compound & space group & case & theory & remark & result \\
\hline
Pm-3m ZrRh3(100) on P4mm BaTiO3(100) & - & - & r2SCAN+rVV10 & this method failed a lab check: work of separation & separation work 3.06 J/m² \\
Ba$_{3}$CuPtO$_{6}$ & C2/c & T/K = 300 & r²SCAN & - & frequency at which the normalised accumulated lattice thermal conductivity reaches 50% 53 cm^-1; frequency at which the normalised accumulated lattice thermal conductivity reaches 90% 154 cm^-1 \\
La$_{14}$MgAl & P4/mmm & - & r²SCAN & - & ⟨V$_{Bader}$⟩(La) 34.6 Å3; ⟨V$_{Bader}$⟩(Mg) 30.3 Å3; ⟨V$_{Bader}$⟩(Al) 37.9 Å3 \\
AgCd2AlSe4 & I-42m & (100) surface, 15.0 Å film & HISS & - & valence band maximum below the vacuum level 6.86 eV \\
G-phase Nb$_{6}$Co$_{16}$Si$_{7}$ & - & - & r²SCAN & - & d(log moment)/d(log volume) 2.26; incompressibility K 228 GPa \\
TaNiAgAl & F-43m & - & HSE12 & - & K$_{0}$ 163 GPa \\
zincblende magnesium selenide & - & - & r2SCAN+rVV10 & - & e$_{33}$,max 0.28 C/m²; d$_{33}$,max 5.5 pC/N; highest longitudinal piezoelectric g constant 90.3 mV m/N; maximum shear piezoelectric coefficient 9.5 pC/N; hydrostatic piezoelectric strain constant 0.0 pC/N; maximum thickness-extensional electromechanical coupling k_t² 1.6 % \\
AlGaSe$_{5}$ & I-4 & - & vdW-DF-C09 & - & calculated smallest valence-to-conduction band gap at the same k-point 1.711 eV \\
C$_{10}$H$_{14}$CoN$_{8}$O$_{2}$ & C2/m & - & HSE06 & - & calculated smallest direct gap 4.31 eV \\
Li$_{2}$CuSb & F-43m & temperature: 600, bands: hse06, carriers: holes, doping: 19 & AMSET without the carriers' screening of phonons (r2SCAN's bands fitted to HSE06's, with spin-orbit coupling) & - & Seebeck coefficient calculated with AMSET at 600 K and a hole concentration of 10¹⁹ cm⁻³ 286 μV K⁻¹; maximum p-type power factor at 600 K from AMSET 37.0 μW/(cm K²); doping-optimised p-type AMSET power factor along the most favourable axis at 600 K 37.0 μW/(cm K²); ratio of the maximum p-type power factor along the best axis to the worst-axis power factor at the same carrier concentration (AMSET, 600 K) 1.0; peak p-type ZT at 600 K with an assumed lattice thermal conductivity 0.88 \\
(110)-oriented Sb$_{6}$S$_{2}$Te$_{7}$ surface & C2/m & 8.2 Å thin film & HSE12 & doubtful: it includes the strain energy of another functional's geometry & surface energy per unit area 0.10 J/m² \\
ordered Cd$_{0.2}$Hg$_{0.4}$Zn$_{0.4}$Se & I-4m2 & - & DSH & - & calculated smallest valence-to-conduction band gap at the same k-point 1.187 eV \\
BiNaK$_{2}$F$_{6}$ & P2$_{1}$/c, monoclinic & - & r²SCAN & - & NN Bi–F separation 2.26 Å; NN Na–F separation 2.29 Å; NN K–F separation 2.65 Å \\
LiLuMnO$_{3}$ & Cmcm & - & HSE06 & - & calculated band gap E$_{g}$ 2.89 eV \\
RhIrAsO$_{6}$ & P-31c & - & r²SCAN & - & cell volume per atom 10.1 Å3/atom \\
CoSBr & Pmmn & - & r2SCAN + spin-orbit coupling & - & r²SCAN bandgap including SOC 0.13 eV \\
Mn$_{4}$P$_{6}$ON$_{12}$ & I-43m & - & r²SCAN & - & K/μ 2.14; longitudinal sound velocity 8.42 km/s; shear wave velocity 4.52 km/s; average sound velocity 5.04 km/s; T$_{D}$ 661 K; minimum lattice thermal conductivity 1.9 W m⁻¹ K⁻¹ \\
BaSrScNbO6 & R3 & - & AK13 & doubtful & effective mass of electrons 0.85 m_0 \\
MgGeTeO$_{6}$ & P312 & - & G0W0+BSE & - & binding energy of the first direct exciton 0.752 eV; E$_{X}$ (lowest bright state) 5.690 eV; refractive index n at 589 nm with electron-hole interaction 1.817 \\
Ta$_{3}$Ni$_{4}$ & I4/mmm & - & r²SCAN & - & unscreened Drude plasma energy 4.06 eV; lowest unscreened intraband plasma energy over electric-field directions 2.64 eV; solar absorptivity of the opaque material 45 %; visible transmittance T$_{vis}$ at a film thickness of 10 nm 14 %; average imaginary part of the interband relative permittivity (800–2500 nm) 24 \\
SmEuCuS$_{3}$ & Pnma & - & r²SCAN & - & ⟨V$_{Bader}$⟩(Sm) 17.3 Å3; ⟨V$_{Bader}$⟩(Eu) 19.9 Å3; ⟨V$_{Bader}$⟩(Cu) 13.2 Å3; ⟨V$_{Bader}$⟩(S) 27.1 Å3 \\
Y2O2Se & P-3m1 & at 300 K & r²SCAN & - & a-axis lattice thermal conductivity 16 W m⁻¹ K⁻¹; lattice thermal conductivity κ$_{l}$ in the b direction 16 W m⁻¹ K⁻¹; κ$_{lat}$ (c axis) 14 W m⁻¹ K⁻¹ \\
Mn$_{2}$O(PO$_{4}$) & C2/c & - & HSE06 & - & calculated smallest direct gap 1.87 eV \\
Ca$_{3}$MgRh & C2/m & - & r²SCAN & - & single-crystal elastic constant C44 25.4 GPa; single-crystal elastic constant C55 18.6 GPa; single-crystal elastic constant C66 9.2 GPa; single-crystal elastic constant C15 -0.3 GPa; single-crystal elastic constant C25 -1.7 GPa; single-crystal elastic constant C35 -0.8 GPa \\